DFT results

When Ir3PtNi2 (P3m1) is calculated with r²SCAN, the calculated band gap is 0.00 eV. When K2BaNb2O7 (I4/mmm) is calculated with HSE06, the calculated least direct gap is 3.23 eV and the calculated band gap with spin-orbit coupling is 2.86 eV. When C15H12O2S (P-1) is calculated with r2SCAN+rVV10, the energy of formation is -0.08 eV/atom. When RaSrAs6 (Cm) is calculated with HSE06, the calculated least direct gap is 0.08 eV, the calculated band gap with spin-orbit coupling is 0.07 eV and the calculated least direct gap with spin-orbit coupling is 0.07 eV. When La2CuS4 (P21/c) is calculated with r²SCAN, the hole mass (at 7° from the normal to the ab plane) is 0.96 m_e, the hole mass (along b) is 1.2 m_e and the hole mass (at 7° from a) is 7.6 m_e. We ran r2SCAN+rVV10 on Ca2LaInN (P4/mmm) and found that its permittivity at 633 nm (ε1) is 7.8 and its permittivity at 633 nm (ε2) is 8.6. When BiPt5Se3 (Pc) is calculated with r2SCAN, intrinsic part, bands filled at 300 K, the spin Hall conductivity in r2SCAN is 176 ħ/e S/cm and the spin Hall conductivity in r2SCAN with the spin along its own flow is 458 ħ/e S/cm. When a neutral antimony vacancy defect in InAl4P4Sb (R3m) (40-atom host supercell) is calculated with r²SCAN, the net spin moment of the cell is 1 μB and the largest spin moment on one atom is 0.190 μB. We ran PBEsol on TiIn (P4/mmm) and found that its density is 7.33 g/cm³, its energy above competing phases is -27 meV/atom and its states at Fermi level is 0.79 per eV per atom. We ran r²SCAN on SnTa(PO4)3 (R3c) and found that its largest electrons' part of the Pockels coefficient is 0.94 pm/V. We ran r²SCAN on NbVRu2Sb2 (Pm) and found that its nearest neighbours (Ru–Sb) is 2.59 Å, its nearest neighbours (V–Ru) is 2.59 Å and its nearest neighbours (Nb–Ru) is 2.64 Å. We ran r2SCAN+rVV10 on Ba2Cd3Bi4 (Cmce) and found that its field gradient Vzz (Ba) is 1.32 ×10²¹ V/m², its field gradient's asymmetry (Ba) is 0.96, its quadrupole coupling size (Ba) is 7.51 MHz and its highest NQR line (Ba) is 4.30 MHz. We ran HSE06 + SOC on electrons in ZrTi2Ni2Pd2As4 (Pm) and found that its Seebeck coefficient at 600 K (doping 1e+18 per cm³) is -1 μV/K, its Seebeck coefficient at 600 K (doping 1e+19 per cm³) is -2 μV/K, its Seebeck coefficient at 600 K (doping 1e+20 per cm³) is -12 μV/K and its Seebeck coefficient at 600 K (doping 1e+21 per cm³) is -53 μV/K. When orthorhombic W2C is calculated with r²SCAN, the mean Bader basin volume (W) is 14.1 Å³ and the mean Bader basin volume (C) is 9.1 Å³. We ran SCAN on a (100) slab of NbAs2 (C2/m) (12.2 Å thick) and found that its work function is 4.83 eV. We ran r²SCAN on SrCo2Ga (R-3m) and found that its plasma frequency is 4.42 eV, its rms Fermi velocity is 6.61 ×10⁵ m/s, its resistivity times mean free path is 18.3 ×10⁻¹⁶ Ω m², its lowest plasma frequency is 0.72 eV, its highest plasma frequency is 5.39 eV and its resistivity times mean free path along best axis is 12.4 ×10⁻¹⁶ Ω m². We ran r²SCAN on CdBeO2 (Pna21) and found that its electrons per atom (filled shells, Cd 4d) is 9.9, its band centre from the valence band top (filled shells, Cd 4d) is -6.64 eV, its electrons per atom (filled shells, O 2p) is 5.1 and its band centre from the valence band top (filled shells, O 2p) is -2.19 eV. We ran MACE-MPA-0 (machine-learned potential) on HfTiAg (P4/nmm) (remark: without LO-TO splitting) and found that its top optical phonon is 194 cm-1. We ran r2SCAN and HSE06 on Y2MnO2Se2 (P-4m2) and found that its elastic constant (C11) is 169 GPa, its elastic constant (C12) is 43.3 GPa, its elastic constant (C13) is 43.9 GPa, its elastic constant (C33) is 110 GPa, its elastic constant (C44) is 25.4 GPa and its elastic constant (C66) is 47.9 GPa. When Mn13Ge2 (P-3m1) is calculated with r²SCAN, the mean energy of a set of vacancies is 0.52 eV. We ran HSE06 on K2Na2TiTe4 (C222) and found that its calculated band gap is 2.19 eV. We ran HSE06 on WP2O7 (P21) and found that its calculated band gap is 1.85 eV. When interstitial W in W2MoSe6 (P-6m2) is calculated with r2SCAN+rVV10 with HSE06 band edges, the unpaired electrons (charge +3) is 3, the unpaired electrons (charge +2) is 2, the unpaired electrons (charge +1) is 1 and the unpaired electrons (charge 0) is 0.00. When the (010) surface of LaYO3 (Imma) (ending in half a plane of LaO over O) is calculated with r²SCAN, the outer atoms move out from slab middle (La) is 0.02 Å and the outer atoms move out from slab middle (O) is -0.15 Å.